beta-Si₃N₄ (P6₃/m), germanium substitutional on silicon next to a silicon-on-nitrogen antisite; r2SCAN meta-GGA (remark: Ge_Si–Si_N(+1) can rearrange into a lower defect; the host may rearrange around Ge_Si–Si_N(+1); Ge_Si–Si_N(0) can rearrange into a lower defect; Ge_Si–Si_N can rearrange into a lower defect); metastable donor level (+1/0) above Ev: 1.81 eV
ZnSe, chlorine substitutional on selenium next to a chlorine substitutional on selenium; HSE06 hybrid DFT; metastable double donor level (+2/+1) above Ev: 2.37 eV; metastable double donor level (+2/+1) below Ec: 0.05 eV
monoclinic HfO2 (P21/c), N on O's site next to Nb on Hf's site; r2SCAN meta-GGA; metastable triple donor level (+3/+2) above Ev: 0.80 eV; metastable double donor level (+2/+1) above Ev: 0.41 eV; metastable donor level (+1/0) above Ev: 0.49 eV
InGaZnO₄ (P2/m), aluminum substitutional on gallium next to a vacant gallium site, an ordered alloy; HSE06 hybrid DFT (remark: Al_Ga–v_Ga can rearrange into a lower defect); metastable double acceptor level (-1/-2) above Ev: 1.41 eV; metastable double acceptor level (-1/-2) below Ec: 1.57 eV
HfSiO4 (I41/amd), P on Si's site next to P on Si's site; r2SCAN meta-GGA (remark: some electrons of P_Si–P_Si(-6) may be the host's own; P_Si–P_Si(-6) may not be converged; the host may rearrange around P_Si–P_Si(-6)); metastable transition level (-5/-6) above Ev: 5.34 eV
hexagonal La2O3 (P-3m1), Si on La's site next to interstitial O; HSE06 hybrid DFT; metastable donor level (+1/0) above Ev: 2.10 eV; metastable donor ionization energy (+1/0): 3.20 eV; metastable acceptor ionization energy (0/-1): 1.24 eV; metastable acceptor level (0/-1) below Ec: 4.07 eV
bixbyite In₂O₃ (Ia3̄), magnesium substitutional on indium next to a vacant indium site; r2SCAN meta-GGA; metastable triple acceptor level (-2/-3) above Ev: 1.54 eV
HfZrO₄ (Pc), aluminum substitutional on hafnium next to a tantalum substitutional on hafnium, an ordered alloy; r2SCAN meta-GGA; metastable triple acceptor level (-2/-3) above Ev: 4.50 eV
β-Ga₂O₃ (C2/m), sulfur substitutional on oxygen next to a vacant gallium site; r2SCAN meta-GGA (remark: S_O–v_Ga can rearrange into a lower defect); metastable double donor level (+2/+1) above Ev: 1.61 eV; metastable donor level (+1/0) above Ev: 0.63 eV; metastable double acceptor level (-1/-2) above Ev: 2.11 eV; metastable triple acceptor level (-2/-3) above Ev: 2.20 eV
monoclinic ZrO₂ (P2₁/c), lanthanum substitutional on zirconium next to a hydrogen interstitial defect; HSE06 hybrid DFT; metastable acceptor ionization energy (0/-1): 5.07 eV; metastable acceptor level (0/-1) below Ec: 0.14 eV; metastable double acceptor level (-1/-2) above Ev: 3.21 eV; metastable double acceptor level (-1/-2) below Ec: 2.00 eV
MgO, fluorine substitutional on oxygen next to a nitrogen substitutional on oxygen; r2SCAN meta-GGA (remark: F_O–N_O(+4) may not be converged); metastable transition level (+4/+3) above Ev: -0.80 eV
cubic Y₂O₃, zirconium substitutional on yttrium next to a hydrogen interstitial defect; HSE06 hybrid DFT; metastable double donor level (+2/+1) above Ev: 4.94 eV; metastable double donor level (+2/+1) below Ec: 0.72 eV; metastable donor level (+1/0) above Ev: 1.48 eV; metastable donor ionization energy (+1/0): 4.18 eV
GaN, carbon substitutional on nitrogen next to a lithium substitutional on gallium; HSE06 hybrid DFT (remark: C_N–Li_Ga(+3) can rearrange into a lower defect; C_N–Li_Ga can rearrange into a lower defect); metastable transition level (+4/+3) above Ev: 0.01 eV; metastable transition level (+4/+3) below Ec: 3.19 eV; metastable triple donor level (+3/+2) above Ev: 1.58 eV; metastable triple donor level (+3/+2) below Ec: 1.61 eV